Calculated properties

Q: What does r2SCAN with HSE06 band edges give for Sc on a BP(110) substrate (remark: this method failed a lab check: a barrier's change between two contacts on one III–V crystal; this method failed a lab check: a barrier's change between two nitrides or other such compounds on Si or Ge)?
A: The n-type Schottky barrier height is 1.27 eV and the p-type Schottky barrier height is 0.674 eV.

Q: What does r2SCAN+rVV10 with HSE06 band edges give for orthorhombic Zr3AlN(010) on orthorhombic Sr2Ta2O7(010) (remark: this method failed a lab check: a barrier's change between two metals on one substrate)?
A: The n-type Schottky barrier height is -0.14 eV and the p-type Schottky barrier height is 4.50 eV.

Q: What does r2SCAN+rVV10 with HSE06 band edges give for orthorhombic Ni2Si(100) on orthorhombic Ta3I7(001) (remark: this method failed a lab check: a barrier's change between two metals on one substrate)?
A: The n-type Schottky barrier height is 0.44 eV and the p-type Schottky barrier height is 0.81 eV.

Q: What does r2SCAN with HSE06 band edges give for Zr on a GaP(110) substrate (remark: this method failed a lab check: a barrier's change between two contacts on one III–V crystal; this method failed a lab check: a barrier's change between two nitrides or other such compounds on Si or Ge)?
A: The n-type Schottky barrier height is 1.18 eV and the p-type Schottky barrier height is 1.06 eV.

Q: What does r2SCAN+rVV10 with HSE06 band edges give for hexagonal Re(0001) on triclinic Mg2V2O7(001) (remark: this method failed a lab check: a barrier's change between two metals on one substrate)?
A: The n-type Schottky barrier height is 0.497 eV and the p-type Schottky barrier height is 3.73 eV.

Q: What does r2SCAN+rVV10 with HSE06 band edges give for WS2 monolayer in contact with Bi(0001) (remark: this method failed a lab check: a barrier's change between two contacts, against spectra)?
A: The n-type Schottky barrier height is 0.352 eV and the p-type Schottky barrier height is 1.715 eV.

Task: estimate the r2SCAN+rVV10 with HSE06 band edges result for Fm-3m LaS(100) on Ia-3 Tm2O3(110) (remark: this method failed a lab check: a barrier's change between two metals on one substrate; 4f levels left out).
Answer: n-type Schottky barrier height 1.02 eV and p-type Schottky barrier height 4.63 eV

Task: estimate the r2SCAN with HSE06 band edges result for Nb4N5 on InP(001) (remark: this method failed its lab check).
Answer: n-type Schottky barrier height 0.43 eV and p-type Schottky barrier height 0.91 eV

Q: What does r2SCAN with HSE06 band edges give for AuGa on an InP(001) substrate (remark: this method failed its lab check)?
A: The n-type Schottky barrier height is 0.47 eV and the p-type Schottky barrier height is 0.87 eV.

Task: estimate the r2SCAN with HSE06 band edges result for Mo2B on a Si(111) substrate (remark: this method failed its lab check).
Answer: n-type Schottky barrier height 0.49 eV and p-type Schottky barrier height 0.62 eV

Q: What does r2SCAN with HSE06 band edges give for Lu3Si5 on a Ga2AsP(001) substrate (remark: this method failed a lab check: a barrier's change between two contacts on one III–V crystal; this method failed a lab check: a barrier's change between two nitrides or other such compounds on Si or Ge)?
A: The n-type Schottky barrier height is 1.07 eV and the p-type Schottky barrier height is 0.739 eV.

Task: estimate the r2SCAN+rVV10 with HSE06 band edges result for SnS monolayer in contact with TiS2 (remark: this method failed a lab check: a barrier's change between two contacts, against spectra).
Answer: n-type Schottky barrier height 1.908 eV and p-type Schottky barrier height 0.23 eV

Task: estimate the r2SCAN+rVV10 with HSE06 band edges result for hexagonal Nb2GaC(0001) on rhombohedral Al2O3(0001) (remark: this method failed a lab check: a barrier's change between two metals on one substrate).
Answer: n-type Schottky barrier height 3.74 eV and p-type Schottky barrier height 4.45 eV

Task: estimate the r2SCAN+rVV10 with HSE06 band edges result for Im-3m V(110) on Fd-3m ZnAl2O4(110) (remark: this method failed a lab check: a barrier's change between two metals on one substrate).
Answer: n-type Schottky barrier height 1.57 eV and p-type Schottky barrier height 4.47 eV

Q: What does r2SCAN with HSE06 band edges give for TiCu on a Ga2AsSb(110) substrate (remark: this method failed its lab check)?
A: The n-type Schottky barrier height is -0.05 eV and the p-type Schottky barrier height is 0.46 eV.

Task: estimate the r2SCAN+rVV10 with HSE06 band edges result for cubic RhSi(110) on cubic InP(110) (remark: this method failed a lab check: a barrier's change between two metals on one substrate).
Answer: n-type Schottky barrier height 0.344 eV and p-type Schottky barrier height 1.04 eV